Calculated properties

Task: estimate the MACE-MPA-0 (machine-learned potential) result for LaIrPt (Imma).
Answer: unit cell volume (12 atoms) 237.8 Å³

Q: What does DFT (PBEsol) give for Co2ZrSi2 (I4/mmm)?
A: The unit cell volume is 131.5 Å³, the number of formula units Z is 2 and the volume per atom is 13.15 Å³.

Task: estimate the AM05 result for Mg3Na2P2S (P4/mmm).
Answer: unit cell volume 153.4 Å³ and number of atoms in the cell 8

Q: What does r²SCAN+rVV10 give for C3H14Cl5N (Cc)?
A: The unit cell volume (Z = 4) is 1103 Å³.

Q: What does r2SCAN meta-GGA give for TiSeS (P-4m2)?
A: The unit cell volume (24 atoms) is 507.0 Å³ and the volume per atom is 21.12 Å³.

Task: estimate the DFT (PBEsol) result for K2AuCuTe2 (P-6m2).
Answer: unit cell volume 177.6 Å³ and number of atoms in the cell 6

Task: estimate the PET-OMat-S (machine-learned potential) result for ScBi2FeO6 (C2/m).
Answer: unit cell volume (20 atoms) 273.5 Å³ and volume per atom 13.68 Å³

Q: What does DFT (PBE) give for NbHf2MoC4 (Cmm2)?
A: The unit cell volume (16 atoms) is 192.9 Å³ and the volume per atom is 12.06 Å³.